Calculated properties

Formula  Space group  Functional  Result
Li₂MgPuSe₄  P2/m, monoclinic  r2SCAN  magnitude of ms(Pu) with SOC 3.94 Bohr magnetons
Ba2ZnOsO6  Fm-3m  r2SCAN  magnitude of ms(Os) with SOC 0.85 Bohr magnetons; net μ_spin (SOC) 1.92 μB per formula unit
CoPt3  R-3m  r2SCAN  magnitude of ms(Co) with SOC 2.19 Bohr magnetons; net μ_spin (SOC) 2.87 μB per formula unit
Ca2CoSbO6  P21/c  r2SCAN+U  magnitude of ms(Co) with SOC 3.03 Bohr magnetons
triclinic CuWO4  P-1  r2SCAN  magnitude of ms(Cu) with SOC 0.68 Bohr magnetons
Eu₂PdAuIn₄  Amm2, orthorhombic  r2SCAN  magnitude of ms(Eu) with SOC 6.79 Bohr magnetons; net μ_spin (SOC) 14.19 μB per formula unit
NpCo2B6  Immm  r2SCAN  magnitude of ms(Np) with SOC 2.87 Bohr magnetons
CsNaReS₄  P2₁/m, monoclinic  r2SCAN+rVV10  magnitude of ms(Re) with SOC 0.44 Bohr magnetons; net μ_spin (SOC) 0.97 μB per formula unit
Ti₃CrPt₁₂  P4/mmm, tetragonal  r2SCAN  magnitude of ms(Cr) with SOC 3.40 Bohr magnetons; net μ_spin (SOC) 3.55 μB per formula unit
FrCoF₆  P1̄, triclinic  r2SCAN+U  magnitude of ms(Co) with SOC 1.55 Bohr magnetons
Hf₂CoNi₆  C2/m, monoclinic  r2SCAN  magnitude of ms(Co) with SOC 1.44 Bohr magnetons; net μ_spin (SOC) 2.28 μB per formula unit
SrBi₄Cu₃O₁₂  Im3̄, cubic  r2SCAN+U  magnitude of ms(Cu) with SOC 0.61 Bohr magnetons
Sc8Sn2Te  C2/m  r2SCAN  magnitude of ms(Sc) with SOC 0.15 Bohr magnetons
SrOsCl₆  R3̄m, rhombohedral  r2SCAN+rVV10  magnitude of ms(Os) with SOC 1.01 Bohr magnetons
Fe₂NiPt₅  Pbam, orthorhombic  r2SCAN  magnitude of ms(Fe) with SOC 3.51 Bohr magnetons; magnitude of ms(Ni) with SOC 1.01 Bohr magnetons; magnitude of ms(Pt) with SOC 0.45 Bohr magnetons; net μ_spin (SOC) 9.94 μB per formula unit
K₂Np₂HfSe₆  C2/m, monoclinic  r2SCAN+rVV10  magnitude of ms(Np) with SOC 3.54 Bohr magnetons; net μ_spin (SOC) 7.76 μB per formula unit
TiVW  P1̄, triclinic  r2SCAN  magnitude of ms(Ti) with SOC 0.37 Bohr magnetons
K₃NaU₂Se₆  C2/m, monoclinic  r2SCAN+rVV10  magnitude of ms(U) with SOC 1.90 Bohr magnetons; net μ_spin (SOC) 3.77 μB per formula unit
Mo2CrPtN  P4/mmm  r2SCAN  magnitude of ms(Cr) with SOC 2.20 Bohr magnetons
K₂ThPuTe₄  P2/m, monoclinic  r2SCAN+rVV10  magnitude of ms(Pu) with SOC 5.11 Bohr magnetons
TlAgVI₆  C2, monoclinic  r2SCAN+U+rVV10  magnitude of ms(V) with SOC 2.05 Bohr magnetons
LiTlRuCl₆  P312, trigonal  r2SCAN+rVV10  magnitude of ms(Ru) with SOC 1.26 Bohr magnetons
CeIrH6  R-3m  r2SCAN  magnitude of ms(Ce) with SOC 0.96 Bohr magnetons; net μ_spin (SOC) 0.99 μB per formula unit
CdFePa2O8  I-4  r2SCAN  magnitude of ms(Fe) with SOC 3.00 Bohr magnetons
ScHf₂In₃  P4/mmm, tetragonal  r2SCAN  magnitude of ms(Sc) with SOC 0.44 Bohr magnetons
K₃TlU₂Te₆  C2/m, monoclinic  r2SCAN+rVV10  magnitude of ms(U) with SOC 1.99 Bohr magnetons
L12 TaCo₃  Pm3̄m, cubic  r2SCAN  magnitude of ms(Ta) with SOC 0.28 Bohr magnetons; magnitude of ms(Co) with SOC 0.84 Bohr magnetons; net μ_spin (SOC) 1.83 μB per formula unit
TlMnBr₆  C2/m, monoclinic  r2SCAN+U+rVV10  magnitude of ms(Mn) with SOC 4.00 Bohr magnetons
Tl2Pb3PaSe6  C2/m  r2SCAN+rVV10  magnitude of ms(Pa) with SOC 0.86 Bohr magnetons; net μ_spin (SOC) 0.89 μB per formula unit
ordered Hf₁.₅Ti₀.₅Sb  Immm, orthorhombic  r2SCAN  magnitude of ms(Ti) with SOC 0.76 Bohr magnetons
ordered FeTe₀.₅Se₀.₅  P4mm, tetragonal  r2SCAN+rVV10  magnitude of ms(Fe) with SOC 3.07 Bohr magnetons
NpRh₃H  Pm3̄m, cubic  r2SCAN  magnitude of ms(Np) with SOC 2.70 Bohr magnetons; net μ_spin (SOC) 0.00 μB per formula unit